First-principles data

SrPbCd$_2$O$_2$S$_2$ (P3m1) by r²SCAN+rVV10 -> minimum optical phonon frequency ω$_{min}$ at the Γ point (imaginary modes negative) 35.69 cm^-1
Rb$_2$TeO$_3$ (P321) by HISS -> minimum optical phonon frequency ω$_{min}$ at the Γ point (imaginary modes negative) 57.06 cm^-1
Ga5InN6 (P3m1) by r2SCAN -> minimum optical phonon frequency ω$_{min}$ at the Γ point (imaginary modes negative) 61.26 cm^-1
ordered CdS$_{0.5}$Se$_{0.5}$ (Pmm2) by r2SCAN -> minimum optical phonon frequency ω$_{min}$ at the Γ point (imaginary modes negative) 31.89 cm^-1, mean phonon thermal conductivity κ$_{ph}$ at a temperature of 300 K 6.845 W/(m K), orientation-averaged phonon thermal conductivity at room temperature for isotopically pure material 7.014 W/(m K)
FrKI$_2$ (R-3m), under biaxial strain of +1.5% in the (0001) plane by PBEsol -> minimum optical phonon frequency ω$_{min}$ at the Γ point (imaginary modes negative) 45.63 cm^-1, average ε$_∞$ 2.975, long-wavelength refractive index n$_∞$ averaged over polarisation directions 1.725, birefringence Δn (n$_e$ − n$_o$) 0.011
In$_6$NP$_4$As (P3m1), 2 GPa by PBEsol -> minimum optical phonon frequency ω$_{min}$ at the Γ point (imaginary modes negative) 29.14 cm^-1
ScNb$_2$Mn$_3$ (P4/mmm), 8 GPa by r2SCAN (remark: doubtful: the cells may be in different spin or electronic states, so their differences needn't come from the stated change) -> minimum optical phonon frequency ω$_{min}$ at the Γ point (imaginary modes negative) 91.87 cm^-1
MgZrFe$_4$ (F-43m) by r2SCAN -> minimum optical phonon frequency ω$_{min}$ at the Γ point (imaginary modes negative) 124.3 cm^-1
LaIrCuZn (R3m), keeping the SrIrCuZn lattice by r2SCAN -> minimum optical phonon frequency ω$_{min}$ at the Γ point (imaginary modes negative) 58.71 cm^-1
TiSnSe4 (P2221) by r2SCAN -> minimum optical phonon frequency ω$_{min}$ at the Γ point (imaginary modes negative) 34.24 cm^-1, mean phonon thermal conductivity κ$_{ph}$ at a temperature of 300 K 0.950 W/(m K), orientation-averaged phonon thermal conductivity at room temperature for isotopically pure material 0.963 W/(m K)
Zn$_3$MoO$_6$ (R3) by r2SCAN -> minimum optical phonon frequency ω$_{min}$ at the Γ point (imaginary modes negative) 65.03 cm^-1, average ε$_∞$ 5.520, long-wavelength refractive index n$_∞$ averaged over polarisation directions 2.350, birefringence Δn (n$_e$ − n$_o$) -0.101
Y$_6$Co$_4$NiPd (I4/mmm), -2.4% strain applied along the [100] axis by r2SCAN -> minimum optical phonon frequency ω$_{min}$ at the Γ point (imaginary modes negative) 69.02 cm^-1
As$_4$Se$_5$ (P2$_1$/m) by PET-OMat-S+D3(BJ) (machine-learned potential) -> minimum optical phonon frequency ω$_{min}$ at the Γ point (imaginary modes negative) 20.31 cm^-1
Pb$_4$Bi$_2$O (I4/mmm) by MACE-MPA-0 (machine-learned potential) -> minimum optical phonon frequency ω$_{min}$ at the Γ point (imaginary modes negative) -141.4 cm^-1
BaLaRuO4 (I4mm) by PBEsol -> minimum optical phonon frequency ω$_{min}$ at the Γ point (imaginary modes negative) 81.86 cm^-1
anti-CdCl2-type Cs$_2$O by PBEsol -> minimum optical phonon frequency ω$_{min}$ at the Γ point (imaginary modes negative) 51.21 cm^-1, average ε$_∞$ 4.667, long-wavelength refractive index n$_∞$ averaged over polarisation directions 2.160
Mg$_2$LuAg (F-43m) by optPBE-vdW -> minimum optical phonon frequency ω$_{min}$ at the Γ point (imaginary modes negative) 91.73 cm^-1
Hf$_2$MoVN$_2$ (Pm) by SevenNet-l3i5 (machine-learned potential) -> minimum optical phonon frequency ω$_{min}$ at the Γ point (imaginary modes negative) 78.72 cm^-1
HgCN2 (P21/c), -1.2% uniaxial strain along [001] by r²SCAN+rVV10 -> minimum optical phonon frequency ω$_{min}$ at the Γ point (imaginary modes negative) 30.97 cm^-1
Hg$_7$Se$_6$Te (R3m) by Stillinger-Weber (force field) -> minimum optical phonon frequency ω$_{min}$ at the Γ point (imaginary modes negative) 18.18 cm^-1
rhombohedral As$_2$Te$_3$ by LDA -> minimum optical phonon frequency ω$_{min}$ at the Γ point (imaginary modes negative) 53.50 cm^-1
NaInBr$_4$ (I-4) by PBEsol -> minimum optical phonon frequency ω$_{min}$ at the Γ point (imaginary modes negative) 25.35 cm^-1, average ε$_∞$ 2.877, long-wavelength refractive index n$_∞$ averaged over polarisation directions 1.696, birefringence Δn (n$_e$ − n$_o$) -0.028
AlB2 (P6/mmm), -1.2% uniaxial strain along [11-20] by SG4 -> minimum optical phonon frequency ω$_{min}$ at the Γ point (imaginary modes negative) 308.5 cm^-1
Al2NP (P3m1), +1.6% biaxial strain in the (11-20) plane by PBEsol -> minimum optical phonon frequency ω$_{min}$ at the Γ point (imaginary modes negative) 146.9 cm^-1
Ruddlesden-Popper K$_3$Zn$_2$F$_7$, under biaxial strain of +0.8% in the (100) plane by r2SCAN -> minimum optical phonon frequency ω$_{min}$ at the Γ point (imaginary modes negative) 64.76 cm^-1, average ε$_∞$ 2.158, long-wavelength refractive index n$_∞$ averaged over polarisation directions 1.469
BaTi2P2 (I4/mmm) by HSE06 -> minimum optical phonon frequency ω$_{min}$ at the Γ point (imaginary modes negative) 83.73 cm^-1
LuGaO$_3$ (R32) by PET-MAD-S 1.6 (machine-learned potential) -> minimum optical phonon frequency ω$_{min}$ at the Γ point (imaginary modes negative) 131.4 cm^-1, mean phonon thermal conductivity κ$_{ph}$ at a temperature of 300 K 4.490 W/(m K), phonon thermal conductivity perpendicular to the c-axis at room temperature 4.741 W/(m K), lattice thermal conductivity parallel to c (300 K) 3.989 W/(m K), orientation-averaged phonon thermal conductivity at room temperature for isotopically pure material 4.495 W/(m K)
AgInSn$_2$ (P4/mmm), strained +2.25% in shear between [100] and [001] by r2SCAN -> minimum optical phonon frequency ω$_{min}$ at the Γ point (imaginary modes negative) 23.97 cm^-1
NbPd$_2$ (Immm), under biaxial strain of -1% in the (100) plane by r2SCAN -> minimum optical phonon frequency ω$_{min}$ at the Γ point (imaginary modes negative) 137.8 cm^-1
AlB$_2$P$_2$Sb (P3m1), keeping the GaB$_2$P$_2$Sb lattice by PET-OMat-S (machine-learned potential) -> minimum optical phonon frequency ω$_{min}$ at the Γ point (imaginary modes negative) 93.90 cm^-1
HfTaNbC$_2$ (Imm2), under biaxial strain of -2% in the (001) plane by MACE-MPA-0 (machine-learned potential) -> minimum optical phonon frequency ω$_{min}$ at the Γ point (imaginary modes negative) 116.6 cm^-1
Ni$_6$SiSb (P4/mmm) by MACE-MPA-0 (machine-learned potential) -> minimum optical phonon frequency ω$_{min}$ at the Γ point (imaginary modes negative) 106.7 cm^-1